[r2SCAN] Y2Pt4CuGe3 (yttrium platinum copper germanide) (P-4m2): conventional cell volume = 180.9 Å³, number of formula units Z = 1, volume per atom = 18.09 Å³